Calculated properties

Within r2SCAN, BaIrTe3 (space group Pnma, no. 62) is found to have a total magnetic moment per formula unit of 0.00 μ_B. Within PBEsol, GeCrF6 (space group R-3, no. 148) (remark: another spin order may be lower) is found to have a total magnetic moment per formula unit of 4.0 μ_B. Mg7Cd3Se2S8 (space group P3m1, no. 156) was studied in r2SCAN, where its total magnetic moment per formula unit equals 0.00 μ_B. Within r2SCAN, LiAu5Zn2 (space group Pbam, no. 55) is found to have a total magnetic moment per formula unit of 0.00 μ_B. Within PBE, Ca2CrF6 (space group Cmmm) is found to have a total magnetic moment per formula unit of 0.00 μ_B. Within TASK, Co2Cu3Ni3 (space group Pm, no. 6) (remark: another spin order may be lower) is found to have a total magnetic moment per formula unit of 5.54 μ_B. Within r2SCAN, Mg2Cu6Si3 (space group Ibam) is found to have a total magnetic moment per formula unit of 0.00 μ_B. EuMn7O12 (space group Im-3, no. 204) was studied in r2SCAN (remark: the magnetic order is undecided), where its total magnetic moment per formula unit equals 20.84 μ_B. Pb2(VO)3(SeO3)5 (space group Pnma, no. 62) was studied in B3LYP (remark: in its own antiferromagnetic order), where its total magnetic moment per formula unit equals 0.00 μ_B. Within LDA, Mo2MnS2Se4 (space group P3m1, no. 156) (remark: not the ground state) is found to have a total magnetic moment per formula unit of 1.20 μ_B. Within r2SCAN, Ta3V7O25 (space group P4/n, no. 85) is found to have a total magnetic moment per formula unit of 0.00 μ_B. Within r2SCAN, Sb2IrCoO6 (space group P4mm, no. 99) (remark: another spin order may be lower) is found to have a total magnetic moment per formula unit of 3.80 μ_B.